{"compound": "Mn2Fe3Ge", "space_group": "P63/mmc, No. 194", "method": "r2SCAN meta-GGA", "cell volume V [Å³]": 158.9, "number of formula units Z": 2, "volume per atom [Å³]": 13.24}